Simulation summary

Formula, Method, Conventional cell volume (Z = 2) [Å³]
wolframite NiWO4, r²SCAN+U, 128.6